Simulation summary

RPBE run on PbSe [F-43m] finished: volume of the unit cell (8 atoms) = 342.4 Å³
r2SCAN meta-GGA run on PaCo4Te [R3m, no. 160] finished: unit cell volume (hexagonal axes) = 277.0 Å³, number of formula units Z = 3, volume per atom = 15.39 Å³
r2SCAN meta-GGA run on Sr3Zn8 [Immm, no. 71] finished: cell volume V = 502.3 Å³, number of formula units Z = 2
optB88-vdW run on body-centered cubic elemental sodium finished: unit cell volume (2 atoms) = 71.30 Å³
PET-OMAD-S (machine-learned potential) run on LaRh2As2 [P4/nmm, no. 129] finished: unit cell volume = 182.7 Å³, number of formula units Z = 2
DFT-LDA run on hcp strontium finished: conventional cell volume (2 atoms) = 92.30 Å³
r²SCAN+D3(BJ) run on C2H6IP [Pbca, no. 61] finished: unit cell volume (Z = 8) = 1081 Å³, volume per atom = 13.51 Å³
MACE-MPA-0 (machine-learned potential) run on TaSnS4 [Cmmm] finished: unit cell volume = 273.4 Å³, number of atoms in the cell = 12
r²SCAN+SOC run on Mg3SnS4 [P4/mmm, no. 123] finished: cell volume V (Z = 1) = 157.2 Å³
SevenNet-l3i5+D3(BJ) (machine-learned potential) run on BaZrPb2O7 [Imma, no. 74] finished: unit cell volume (44 atoms) = 650.6 Å³
RPBE run on TaGe [F-43m, no. 216] finished: cell volume V = 205.2 Å³, number of formula units Z = 4, volume per atom = 25.65 Å³
DFT (PBEsol) run on Zn4Al3GaP4O4 [P1, no. 1] finished: unit cell volume = 246.5 Å³, number of formula units Z = 1, volume per atom = 15.41 Å³
r2SCAN meta-GGA run on Na3Sm4BiRh5Ta3O24 [P21/m, no. 11] finished: conventional cell volume = 947.2 Å³, number of atoms in the cell = 80
PET-OMAD-S (machine-learned potential) run on AgBC4PN3 [R3m, no. 160] finished: unit cell volume (hexagonal axes, 30 atoms) = 606.2 Å³
optPBE-vdW run on SbGaN2 [P-3m1, no. 164] finished: unit cell volume = 165.9 Å³, number of formula units Z = 3
r²SCAN+rVV10 run on CdZn2AsI3 [Pm] finished: cell volume = 226.8 Å³, number of formula units Z = 1
rVV10 run on ZrSn3Se8 [P2/m, no. 10] (remark: doubtful: it relaxed to a cell whose proportions differ from the given one's by over 8%) finished: volume of the conventional unit cell = 323.8 Å³, number of formula units Z = 1
r²SCAN+U run on LaMn3Ti4O12 [Im-3, no. 204] finished: volume of the conventional unit cell (Z = 2) = 437.2 Å³
DFT (PBEsol) run on Ti5Ga2N3 [R-3m] finished: unit cell volume (hexagonal axes) = 360.0 Å³, number of atoms in the cell = 30
r2SCAN meta-GGA run on Ti2Zn2In [Cmmm, no. 65] finished: conventional cell volume = 165.4 Å³, number of atoms in the cell = 10, volume per atom = 16.54 Å³
r2SCAN meta-GGA run on layered perovskite Rb2MgF4 finished: unit cell volume = 226.4 Å³, number of atoms in the cell = 14
RPBE run on Zn4AlVO8 [P2/m, no. 10] finished: cell volume V (Z = 1) = 151.1 Å³
HSE12 run on Pt2RhAl [P4/mmm] finished: volume of the conventional unit cell (4 atoms) = 56.54 Å³, volume per atom = 14.13 Å³
PET-OMAD-S (machine-learned potential) run on SnZnSe2 [P4/mmm, no. 123] finished: cell volume = 89.43 Å³, number of atoms in the cell = 4
r2SCAN meta-GGA run on V12Co3Pd [Fm-3, no. 202] finished: unit cell volume (Z = 4) = 811.1 Å³, volume per atom = 12.67 Å³
vdW-DF run on La2YSnN [P4/mmm] finished: unit cell volume (5 atoms) = 132.7 Å³, volume per atom = 26.54 Å³
r²SCAN+D3(BJ) run on Bi3SbS2Te4 [Pm] finished: conventional cell volume (Z = 1) = 315.7 Å³
r2SCAN meta-GGA run on cesium hexafluoroniobate(V) [R-3, no. 148] finished: unit cell volume (hexagonal axes, 24 atoms) = 433.9 Å³
DFT (PBEsol) run on B19 MoIr [Pmma, no. 51] finished: unit cell volume = 58.16 Å³, number of atoms in the cell = 4, volume per atom = 14.54 Å³
PET-OMAD-S+D3(BJ) (machine-learned potential) run on alpha-aluminium hydride finished: conventional cell volume (hexagonal axes) = 183.5 Å³, number of formula units Z = 6, volume per atom = 7.644 Å³
DFT-LDA run on C15 ZrMn2 [Fd-3m] (remark: doubtful) finished: volume of the conventional unit cell = 321.5 Å³, number of atoms in the cell = 24, volume per atom = 13.40 Å³
r²SCAN+D3(BJ) run on Ba2Cd2O2SeTe [P3m1] finished: unit cell volume (Z = 1) = 211.6 Å³, volume per atom = 26.45 Å³